[HSE06] LiReO4 (P2/c): theoretical direct gap Eg^dir = 3.85 eV
[r²SCAN] ScHfN2 (Fd-3m, cubic): volume per atom = 11.5 Å^3/atom